Calculated properties

ScMnRuSi2 in I-4m2 was studied in DFT (r2SCAN), where its bulk resistivity times mean free path along the axis where the product is largest equals 19.8 ×10⁻¹⁶ Ω m² and its transport spin polarization equals 39 %.

Within DFT (r2SCAN), CaPt2Ge in Cmcm is found to have a bulk resistivity times mean free path along the axis where the product is largest of 50.6 ×10⁻¹⁶ Ω m².